First-principles data

Crystal; Symmetry; Case; Functional; Remark; Result
monoclinic Na₃ScF₆; P2₁/c; F-site S, Wyckoff position 4e at (0.25, 0.71, 0.42); r²SCAN with HSE06 band edges; further charges may be stable; "E(3+/+) - E_VBM 2.91 eV; E_CBM - E(3+/+) 6.42 eV; E(+/0) - E_VBM 3.84 eV; E_CBM - E(+/0) 5.49 eV; E(0/−) - E_VBM 4.97 eV; E_CBM - E(0/−) 4.36 eV"
tetragonal LaOF; -; La-site Mg; r²SCAN with HSE06 band edges; further charges may be stable; "E(0/−) - E_VBM 1.26 eV; E_CBM - E(0/−) 5.10 eV"